Computed values

| compound | space group | functional | magnetic moment [μB per formula unit] |
|---|---|---|---|
| Cr$_5$Na$_4$O$_{10}$ | C2/m | r²SCAN | 0.00 |